r²SCAN run on tetragonal Ti2Pd2Cu2InGa [#115] finished: ε2 at 3 eV excluding the intraband (Drude) term = 17, ε2 at 5 eV excluding the intraband (Drude) term = 9.6
r²SCAN+rVV10 with HSE06 band edges run on calcium titanate (001) [Pnma] covered by Co2MnSi(110) [Fm-3m] (remark: this method failed a lab check: a barrier's change between two metals on one substrate) finished: ΦBn = 0.331 eV, ΦBp = 3.60 eV
r²SCAN run on orthorhombic Ti3TaSn2 [#65] finished: hyperbolic bandwidth = 0.00 eV, absorptive part ε2 of the interband dielectric function averaged from 800 to 2500 nm = 35
MACE-MPA-0 (machine-learned potential) run on rhombohedral Nb2Os3Sn2 [#160] finished: GH = 66.10 GPa, isotropic Young's modulus in the Voigt–Reuss–Hill (VRH) scheme = 180.3 GPa, elastic stiffness coefficient c11 = 330.4 GPa, elastic stiffness coefficient c12 = 189.1 GPa, elastic stiffness coefficient c13 = 156.2 GPa, elastic stiffness coefficient c33 = 325.3 GPa